Simulation summary

| Formula | Method | Unit-cell volume (Z = 4) [Å³] |
|---|---|---|
| zincblende CdTe | vdW-DF2 | 314.9 |